First-principles data

| crystal | symmetry | case | theory | remark | result | experimental value |
|---|---|---|---|---|---|---|
| Cu2WSe4 | I-42m | at 600 K | r2SCAN+rVV10 | - | upper cut-off frequency enclosing 50% of the integrated spectral thermal conductivity κ(ω) 39 cm^-1; upper cut-off frequency enclosing 90% of the integrated spectral thermal conductivity κ(ω) 83 cm^-1 | - |
| tetragonal In4La3Y | P4/mmm, #123 | - | DFT (r2SCAN) | - | G 24.2 GPa; Young's modulus (Y) 63.1 GPa; Poisson's ratio σ 0.30; crystallographic density Dx 6.72 g cm⁻³; bulk modulus (K) 53.7 GPa; universal anisotropy factor AU 2.7 | - |
| Pd3Ag3Sn2 | P-6m2 | - | AM05 | - | density of states within about 0.2 eV of the Fermi energy 0.427 states/eV per atom | - |
| triclinic AlO5ScSi | P-1, #2 | - | DFT (r2SCAN) | - | E_form -3.34 eV per atom | - |
| monoclinic CrN6Zr5 | C2/m, #12 | - | DFT (r2SCAN) | not the ground state | net magnetization 0.23 Bohr magnetons per atom | - |
| tetragonal AlBr4Cu | P-42c, #112 | Al antisite on the Cu site | r2SCAN+rVV10 with HSE06 band edges | further charges may be stable | spectral width of the emission at T = 300 K (e⁻ capture, initial q = +2) 0.59 eV | - |
| orthorhombic Ge2Zr | Cmcm, #63 | - | DFT (r2SCAN) | - | bulk modulus K 117 GPa | - |
| orthorhombic N3VZn2 | Cmc2_1, #36 | Ho replacing Zn | hybrid DFT (HSE06) | further charges may be stable; 4f levels left out | (1+/0) CTL above the VBM 2.27 eV; (1+/0) CTL below the CBM 0.08 eV | - |
| SrTiO3(110) on a CuGaSe2(110) substrate | - | - | r2SCAN+rVV10 | - | work of separation W_sep 1.06 J/m2; minimum atom–atom distance between film and substrate 1.89 Å; interfacial dipole shift -1.21 eV | - |
| orthorhombic F2Rb5S4Ta | Amm2, #38 | - | r2SCAN+rVV10 shifted to the HSE06 gap | - | refractive index for 589 nm light polarised parallel to the a-axis 1.86; n (E ∥ b, λ = 589 nm) 1.85; refractive index nc at 589 nm 1.86 | - |
| orthorhombic CuRhS4V | Imma, #74 | - | DFT (r2SCAN) | - | per-atom electron population of the occupied Cu(3d) states 9.6; centroid of the occupied Cu 3d PDOS (EF = 0) -2.46 eV; per-atom electron population of the occupied Rh(4d) states 7.8; centroid of the occupied Rh 4d PDOS (EF = 0) -2.73 eV; per-atom electron population of the occupied V(3d) states 3.7; centroid of the occupied V 3d PDOS (EF = 0) -2.21 eV | - |
| monoclinic S2Te | C2, #5 | under +2.25% shear between [001] and [010] | r2SCAN+D3(BJ) | doubtful: it relaxed to a cell whose proportions differ from the given one's by over 8% | lowest optical phonon frequency at Γ (imaginary shown as negative) 127.6 cm^-1 | - |
| tetragonal TlInTe2 | I4/mcm | - | HSEsol | - | Debye temperature 152 K | Debye temperature 148 K (TlSe type) |
| monoclinic IrMg2O6Tc | P2_1/c, #14 | - | DFT (r2SCAN) | - | G 78 GPa; Young's modulus (Y) 207 GPa | - |
| Ag2ZrTeO6 | R-3 | - | DFT (r2SCAN) | - | valence-band hole effective mass within the ab plane 2.3 m_0; hole mass parallel to the c-axis 6.0 m_0 | - |
| Sn2Pt3S5Se5 | P3m1 | at 2 GPa | r2SCAN+D3(BJ) | - | volume 20.6 Å³/atom | - |
| NiTa2Te2O10 | P-1 | at 600 K | r2SCAN+U | - | cubic force at classical thermal amplitudes (% of harmonic) 20; four-phonon scattering as a percentage of all scattering of heat-carrying phonons 11; Wigner coherence term as a percentage of total κL 23 | - |
| orthorhombic MnNi2 | Immm, #71 | (010) face | DFT (r2SCAN) | - | surface energy γ 2.30 J/m2 | - |
| Mn5GaSe8 | F-43m | (100) surface, ending in Ga over Mn2Se2 and, on the other side, ending in Mn2Se2 over 2 Se | DFT (r2SCAN) | - | surface energy averaged over both terminations 0.48 J/m2; mean direction-averaged surface stress (tensile positive) 1.4 N/m | - |
| orthorhombic IrMo5V6 | Immm, #71 | (123) face | DFT (r2SCAN) | - | surface energy γ 3.03 J/m2 | - |
| cubic GdLa3O | Pm-3m, #221 | - | DFT (r2SCAN) | - | net magnetization 0.00 Bohr magnetons per atom | - |
| VS2/1L-WSSe (Se side down) junction | - | - | r2SCAN+rVV10 with HSE06 band edges | this method failed a lab check: a barrier's change between two contacts, against spectra | ΦBn 1.91 eV; ΦBp 0.0248 eV | - |
| Ti2W2C3 | R3m | - | MACE-MPA-0 (machine-learned potential) | - | lowest optical phonon frequency at Γ (imaginary shown as negative) 63.94 cm^-1 | - |
| tetragonal CrO4Sm | I4_122, #98 | - | r2SCAN+U | - | per-atom electron population of the occupied Sm(5d) states 1.1; occupied Sm 5d band centre relative to the VBM -4.62 eV; per-atom electron population of the occupied Cr(3d) states 3.9; occupied Cr 3d band centre relative to the VBM -4.98 eV; per-atom electron population of the occupied O(2p) states 4.8; occupied O 2p band centre relative to the VBM -4.04 eV | - |
| trigonal Ba3O14P2TeZn3 | P321, #150 | - | DFT (r2SCAN) | - | C11 117 GPa; C12 56.0 GPa; C13 75.1 GPa; C33 172 GPa; C44 46.2 GPa; C14 4.1 GPa | - |
| SrCa8Sb6 | R-3 | - | r2SCAN with spin–orbit coupling | - | σaa/τ at zero doping and T = 900 K 0.0022 ×10¹⁸ per Ω m s; intrinsic σ/τ along c at 900 K 0.0053 ×10¹⁸ per Ω m s | - |
| cubic Sc4Sn3 | I-43d, #220 | - | DFT (r2SCAN) | - | volume 23.9 Å³/atom | - |
| triclinic C2H8Li2N10O3 | P-1, #2 | - | r2SCAN+rVV10 | - | C44 19.8 GPa; C55 13.1 GPa; C66 14.0 GPa; C14 -6.4 GPa; C15 3.5 GPa; C16 6.5 GPa | - |
| HfZrON2 | I4mm | - | DFT (r2SCAN) | - | high-frequency dielectric constant 5.12; lattice contribution to the permittivity ε_latt 8.00; refractive index 2.26; n_max − n_min 0.378; sub-bandgap reflectance 0.150; electronic contribution to the polarizability 12.1 Å³ per formula unit | - |
| orthorhombic Ge3HfMn3Sc2 | Amm2, #38 | - | PBEsol+DMFT | - | largest persistent d-electron local moment in the paramagnet 2.950 μB; max. d-shell μ_inst 3.263 μB | - |
| Cu3Nb2O8 | P-1 | at 600 K | DFT (r2SCAN) | - | cubic force at classical thermal amplitudes (% of harmonic) 23; four-phonon scattering as a percentage of all scattering of heat-carrying phonons 12; Wigner coherence term as a percentage of total κL 18 | - |
| hexagonal BiC2Zr3 | P6_3/mmc, #194 | - | DFT (r2SCAN) | - | carbon electric field gradient (Vzz) 0.47 ×10²¹ V/m²; (Vxx − Vyy)/Vzz at the C site 0.00; bismuth electric field gradient (Vzz) -54.8 ×10²¹ V/m²; (Vxx − Vyy)/Vzz at the Bi site 0.00; Bi quadrupolar coupling magnitude 560 MHz; Bi NQR frequency ν_NQR (highest line) 93.3 MHz | - |